First-principles data

| Crystal | Space group | Theory | Result |
|---|---|---|---|
| TiHf<sub>2</sub>N<sub>2</sub> | R-3m | HSE | unit cell volume (hexagonal axes) 193.6 Å³; number of formula units Z 3; volume per atom 12.91 Å³ |
| CoMnGe | F-43m | r²SCAN | unit cell volume 170.3 Å³; number of atoms in the cell 12 |
| HfSe2 | R-3m | r²SCAN+D3(BJ) | volume of the unit cell (hexagonal axes, 27 atoms) 683.8 Å³ |
| BiYO<sub>2</sub>Br<sub>2</sub> | Pmma | r²SCAN | unit cell volume (12 atoms) 257.8 Å³; volume per atom 21.48 Å³ |
| In<sub>2</sub>S<sub>3</sub> | Cmc2<sub>1</sub> | r²SCAN+rVV10 | unit-cell volume (20 atoms) 476.2 Å³ |
| Cd3Zn3Se3Te2S | Cm | Stillinger-Weber (force field) | conventional cell volume (Z = 2) 636.4 Å³; volume per atom 26.52 Å³ |
| Mn<sub>3</sub>Sb<sub>5</sub>O<sub>9</sub>I<sub>3</sub> | P-1 | r²SCAN+U+rVV10 | unit cell volume (Z = 2) 808.0 Å³; volume per atom 20.20 Å³ |
| CuPd<sub>5</sub>Mg<sub>2</sub> | P4/mmm | r²SCAN | unit cell volume 118.2 Å³; number of formula units Z 1 |
| Pd<sub>2</sub>VTiSi<sub>4</sub> | P4/mmm | HSE | unit cell volume 108.4 Å³; number of formula units Z 1 |
| SnAuSc | P-62m | optPBE-vdW | unit cell volume 196.0 Å³; number of atoms in the cell 9 |
| AlPt<sub>7</sub> | Fm-3m | optB86b-vdW | unit cell volume 485.2 Å³; number of atoms in the cell 32 |
| AuNb<sub>3</sub> | P4/mmm | PET-OMAD-S (machine-learned potential) | volume of the unit cell (4 atoms) 69.51 Å³; volume per atom 17.38 Å³ |
| SnZn3Te4 | P4/mmm | r²SCAN | volume of the conventional unit cell 205.4 Å³; number of formula units Z 1 |
| GaZn<sub>2</sub>V | P4/mmm | GGA-PBEsol | unit cell volume 53.92 Å³; number of atoms in the cell 4 |
| AlGa<sub>3</sub>O<sub>3</sub> | C2/m | r²SCAN | unit cell volume 356.4 Å³; number of formula units Z 4; volume per atom 12.73 Å³ |
| LiAs3 | C2/m | PET-OMAD-S (machine-learned potential) | cell volume V 150.7 Å³; number of atoms in the cell 8 |
| MoHf<sub>7</sub>Zn<sub>16</sub>O<sub>32</sub> | C2/m | r²SCANh | unit-cell volume 1412 Å³; number of formula units Z 2 |
| BAl<sub>3</sub>Sb<sub>4</sub> | R3m | GGA-PBEsol | volume of the conventional unit cell (hexagonal axes) 632.4 Å³; number of atoms in the cell 24; volume per atom 26.35 Å³ |
| otavite (CdCO<sub>3</sub>) | - | GGA-PBEsol | unit cell volume (hexagonal axes) 344.4 Å³; number of atoms in the cell 30; volume per atom 11.48 Å³ |
| Rh<sub>2</sub>NiSr<sub>3</sub>O<sub>9</sub> | P-3m1 | r²SCAN+U | volume of the conventional unit cell 181.2 Å³; number of atoms in the cell 15 |
| ULi<sub>3</sub>O<sub>4</sub> | Cmmm | SevenNet-l3i5 (machine-learned potential) | cell volume V 182.1 Å³; number of atoms in the cell 16 |
| VO<sub>5</sub>As | P4/n | r²SCAN | cell volume V (Z = 2) 167.3 Å³; volume per atom 11.95 Å³ |
| In<sub>2</sub>Ti<sub>4</sub>CO | P-3m1 | WC | unit cell volume (8 atoms) 115.3 Å³ |
| Ga<sub>2</sub>InP<sub>2</sub>As | P3m1 | r²SCAN | unit-cell volume 137.1 Å³; number of formula units Z 1 |
| HfTeH<sub>2</sub> | R3m | HSE | unit cell volume (hexagonal axes, Z = 3) 164.7 Å³ |
| NaCs<sub>2</sub>SbO<sub>4</sub> | I-4 | GGA-PBEsol | cell volume (16 atoms) 342.6 Å³; volume per atom 21.41 Å³ |
| CdBeGe<sub>2</sub>As<sub>4</sub> | I-4 | GGA-PBEsol | cell volume V 354.7 Å³; number of atoms in the cell 16 |
| Mn<sub>6</sub>Mg<sub>4</sub>BaO<sub>15</sub> | Im-3m | r²SCAN+U | volume of the conventional unit cell 566.3 Å³; number of formula units Z 2; volume per atom 10.89 Å³ |
| SbBO<sub>3</sub> | R-3c | r²SCAN | unit cell volume (hexagonal axes) 368.7 Å³; number of formula units Z 6 |
| Al<sub>5</sub>RhSc<sub>6</sub> | Cmmm | r²SCAN | cell volume V (24 atoms) 451.0 Å³ |
| orthorhombic InS | Pnnm | PET-OMAD-S (machine-learned potential) | cell volume V 184.5 Å³; number of formula units Z 4; volume per atom 23.07 Å³ |
| Hg<sub>2</sub>CdZn<sub>2</sub>Se<sub>2</sub>Te<sub>3</sub> | Cm | Stillinger-Weber (force field) | conventional cell volume 584.4 Å³; number of formula units Z 2 |